Crystal; Space group; Functional; Result
Ca2Pd5Sb2; P4/mmm; DFT-r2SCAN; "CIELAB lightness L* 79; a* (CIELAB colour) -3; yellowness (b*) 5; CIELAB chroma C* 6"
Au3Al2; Pnma, no. 62; DFT-r2SCAN; "5d orbital population per Au atom (occupied states) 9.6; occupied Au 5d band center relative to the Fermi level -5.42 eV; 3p orbital population per Al atom (occupied states) 2.3; occupied Al 3p band center relative to the Fermi level -4.36 eV"